{"compound": "rhombohedral In₂NAs", "space_group": "R3m, no. 160", "method": "DFT-LDA", "unit cell volume (hexagonal axes) [Å³]": 252.8, "number of atoms in the cell": 12, "volume per atom [Å³]": 21.07}
{"compound": "MnBi2Se4", "space_group": "R-3m", "method": "rev-vdW-DF2", "unit cell volume (hexagonal axes) [Å³]": 551.2, "number of atoms in the cell": 21}
{"compound": "monoclinic TaAlO₄", "space_group": "P2/c, no. 13", "method": "SevenNet-0 (machine-learned potential)", "unit cell volume [Å³]": 123.8, "number of atoms in the cell": 12}
{"compound": "CuAl2-type NiTa₂", "space_group": "I4/mcm, no. 140", "method": "DFT (PBEsol)", "unit cell volume [Å³]": 182.6, "number of atoms in the cell": 12, "volume per atom [Å³]": 15.21}
{"compound": "tetragonal SnZrBa₂O₆", "space_group": "P4/mmm, no. 123", "method": "MACE-MPA-0 (machine-learned potential)", "unit cell volume (10 atoms) [Å³]": 150.5, "volume per atom [Å³]": 15.05}
{"compound": "rhombohedral LiAsSe₂", "space_group": "R3̄m, no. 166", "method": "DFT (PBE)", "unit cell volume (hexagonal axes, 12 atoms) [Å³]": 252.5}
{"compound": "triclinic Ga₃Tl₃SeS₂Te₃", "space_group": "P1, no. 1", "method": "rVV10", "unit cell volume [Å³]": 362.4, "number of formula units Z": 1, "volume per atom [Å³]": 30.20}
{"compound": "monoclinic Cu₂MgSiSe₃Te", "space_group": "Cm, no. 8", "method": "HSE06 hybrid DFT", "unit cell volume (Z = 2) [Å³]": 376.9, "volume per atom [Å³]": 23.56}